Calculated properties

Within r2SCAN, orthorhombic Zr2NiIr (Pmn2_1, orthorhombic) is found to have an ε_2^inter(3 eV) of 16 and an ε_2^inter(5 eV) of 12.
A Si–Ta defect pair (Si_Zr–Ta_Zr) in baddeleyite (zirconia) was studied in HSE06, where its pair binding energy (energy released on pairing) for Fermi level at the host's own trapped hole's level equals 0.12 eV, its pair binding energy (energy released on pairing) for E_F at midgap equals 0.31 eV and its pair binding energy (energy released on pairing) for neutral defects equals 0.15 eV.
the monoclinic Hf7Pd35Te12(010) surface (C2/m, monoclinic) was studied in r2SCAN, where its r2SCAN molecular adsorption energy of H2S equals -0.20 eV.
Within GW (G0W0@r2SCAN), triclinic La2W2O9 (P-1, triclinic) is found to have a calculated smallest valence-to-conduction band separation at the same k-point of 4.93 eV, a quasiparticle residue at the top of the valence band of 0.75, a Z factor at the conduction band edge of 0.80, a calculated band gap with SOC of 4.90 eV and a calculated spin-orbit-corrected direct band-gap energy of 4.90 eV.
α-PbO2-type manganese(II) fluoride (at a temperature of 300 K) was studied in r2SCAN+U, where its phonon frequency at which cumulative κ_lat reaches 50% of the total equals 65 cm-1 and its phonon frequency at which cumulative κ_lat reaches 90% of the total equals 215 cm-1.
monoclinic Ac2AgSbO6 (C2/m, monoclinic) was studied in r2SCAN, where its E_hull equals 35 meV/atom, its E_coh per atom equals 5.43 eV per atom, its density equals 8.51 g/cm3 and its formation energy with SOC equals -2.469 eV per atom.
rhombohedral In3Ga4Sb3As4 (R3m, rhombohedral) (-3% equibiaxial strain in (10-10), other strain components zero) was studied in r2SCAN, where its mean nearest-neighbour (NN) spacing equals 2.515 Å, its minimum first-shell distance around As equals 2.404 Å and its distance from As to its farthest first-shell neighbor equals 2.593 Å.
Within r2SCAN+U, monoclinic Zn4Mn5Te3O18 (C2/c, monoclinic) is found to have a formation enthalpy of -1.68 eV per atom.
monoclinic PtPd2Se6 (C2/m, monoclinic) was studied in HSE06, where its DOS within ~0.2 eV of E_F equals 0.233 states/eV per atom.
Within r2SCAN + SOC, monoclinic Bi2O2Se (bismuth oxyselenide) (C2/c, monoclinic) (remark: The undoped crystal's own electrons and holes change the coefficient by 10 μV/K or more up to 10¹⁸ per cm³ at 900 K, and the second set's often at heavier doping and lower temperature too. Those values hang on the gap, and on giving electrons and holes the same relaxation time. r2SCAN usually makes a gap too narrow. HSE06 gives these bands a gap of 1.41 eV) is found to have a σ/τ in the direction of maximum conductivity at zero doping and T = 600 K of 0.00044 ×10¹⁸ per Ω m s, a σ/τ in the direction of maximum conductivity at zero doping and T = 900 K of 0.029 ×10¹⁸ per Ω m s, an intrinsic conductivity per relaxation time σ/τ at 600 K along the second most conductive axis of 0.00023 ×10¹⁸ per Ω m s, an intrinsic conductivity per relaxation time σ/τ at 900 K along the second most conductive axis of 0.015 ×10¹⁸ per Ω m s, a smallest eigenvalue of the σ/τ tensor at zero doping and 600 K of 0.00015 ×10¹⁸ per Ω m s and a smallest eigenvalue of the σ/τ tensor at zero doping and 900 K of 0.010 ×10¹⁸ per Ω m s.
melt-quenched amorphous B0.38Si0.37Ca0.25Ox was studied in r2SCAN+rVV10 (remark: a learned potential made the glass), where its density equals 2.414 g/cm3, its tensile modulus equals 48.627 GPa, its avg. CN of cations equals 4.177, its average bond length d_avg equals 1.837 Å and its formation energy equals -2.915 eV per atom.
monoclinic AgGaSeS (Cc, monoclinic) (at a temperature of 300 K) was studied in r2SCAN, where its ω at 50% κ_ph accumulation (100 nm grains) equals 40 cm-1 and its ω at 90% κ_ph accumulation (100 nm grains) equals 159 cm-1.
monoclinic LiZr3TaN6 (C2, monoclinic) was studied in r2SCAN, where its net spin moment equals 0.00 μ_B/atom.
half-Heusler TbNiSb (F-43m) was studied in r2SCAN (remark: signs depend on the cell's orientation), where its optical-phonon contribution to the Pockels tensor element r41 equals -0.72 pm/V.
Within r2SCAN, Sr4Cu (Pm-3m) is found to have a volume-specific absorption cross-section σ_abs/V of a small sphere in H₂O (400–700 nm) of 63 μm²/μm³ and a volume-specific absorption cross-section σ_abs/V of a small sphere in H₂O (700–1350 nm) of 7.7 μm²/μm³.
Within r2SCAN+rVV10, Rb2KScBr6 (C2/m) is found to have an electron effective mass of 6.80 m_e.